1. antifluorite dilithium sulfide in Fm-3m: GGA-PBE conventional cell volume 185.7 Å³, number of formula units Z 4
2. lithium cobalt phosphide LiCo6P4 in P-6m2: DFT-LDA unit-cell volume 116.8 Å³, number of formula units Z 1, volume per atom 10.62 Å³
3. copper scandium sulfide CuScS2 in P3m1: r2SCAN meta-GGA volume of the conventional unit cell (Z = 1) 72.40 Å³, volume per atom 18.10 Å³
4. Cl2·H2O in P21: r2SCAN+D4 unit-cell volume (Z = 2) 171.4 Å³